Calculated properties

1. hexagonal ZnNdAsO (P63mc): DFT-r2SCAN E_f -1.9 eV atom⁻¹
2. Ti5Au2Al (I4/mmm): DFT-r2SCAN E_f -0.4 eV atom⁻¹